Formula & Space group & Case & Theory & Result \\
\hline
intermetallic Nb3Cu2 & I4/mmm & - & r²SCAN & resistivity at 300 K of a square wire 8 nm wide in r2SCAN, with any correction for spin-orbit coupling 28.9 μΩ cm; Drude lifetime of the electrons at 300 K in r2SCAN, with any correction for spin-orbit coupling 9.5 fs; phonon-limited resistivity at 77 K by Ziman's formula in r2SCAN, with any correction for spin-orbit coupling 3.01 μΩ cm; plasma energy in r2SCAN, with any correction for spin-orbit coupling 5.00 eV; rise of the phonon-limited resistivity with temperature at 300 K in r2SCAN, with any correction for spin-orbit coupling 0.365 % per K; ratio of the highest to the lowest resistivity by direction 1.37 \\
titanium niobium molybdenum nitride (TiNbMo2N2) & P4mm & spin-orbit: if heavy & r²SCAN & resistivity at 300 K of a square wire 8 nm wide in r2SCAN, with any correction for spin-orbit coupling 31.0 μΩ cm \\
intermetallic MoPd3 & Pmmn & - & r²SCAN & resistivity at 300 K of a square wire 8 nm wide in r2SCAN, with any correction for spin-orbit coupling 10.7 μΩ cm; Drude lifetime of the electrons at 300 K in r2SCAN, with any correction for spin-orbit coupling 15.0 fs; phonon-limited resistivity at 77 K by Ziman's formula in r2SCAN, with any correction for spin-orbit coupling 2.55 μΩ cm; plasma energy in r2SCAN, with any correction for spin-orbit coupling 4.37 eV; rise of the phonon-limited resistivity with temperature at 300 K in r2SCAN, with any correction for spin-orbit coupling 0.363 % per K; ratio of the highest to the lowest resistivity by direction in r2SCAN, with any correction for spin-orbit coupling 5.79 \\
BSi3Zr5 & P6_3/mcm & spin-orbit: if heavy & r²SCAN & resistivity at 300 K of a square wire 8 nm wide in r2SCAN, with any correction for spin-orbit coupling 68.2 μΩ cm \\
BCMo2 & Cmcm & - & r²SCAN & resistivity at 300 K of a square wire 8 nm wide in r2SCAN, with any correction for spin-orbit coupling 49.1 μΩ cm; Drude lifetime of the electrons at 300 K in r2SCAN, with any correction for spin-orbit coupling 4.9 fs; phonon-limited resistivity at 77 K by Ziman's formula in r2SCAN, with any correction for spin-orbit coupling 7.65 μΩ cm; plasma energy in r2SCAN, with any correction for spin-orbit coupling 4.87 eV; rise of the phonon-limited resistivity with temperature at 300 K in r2SCAN, with any correction for spin-orbit coupling 0.366 % per K; ratio of the highest to the lowest resistivity by direction in r2SCAN, with any correction for spin-orbit coupling 1.78 \\